First-principles data

r²SCAN+D3(BJ)-ATM predicts that a Ge-on-Si substitution in cubic TaIrSi [#216] (on 1 of 16 sublattice sites) has a theoretical widest gap near the Fermi level of 0.984 eV and a theoretical gap between filled and empty levels of 0.984 eV.

r²SCAN with HSE06 band edges predicts that a Ge-site vacancy in tetragonal Ca$_{2}$GeSiN$_{4}$ [#82] (remark: further charges may be stable) has a transition level above valence band (+4/+2) of 0.90 eV, a transition level below conduction band (+4/+2) of 4.11 eV, a transition level above valence band (-3/-4) of 2.70 eV and a transition level below conduction band (-3/-4) of 2.31 eV.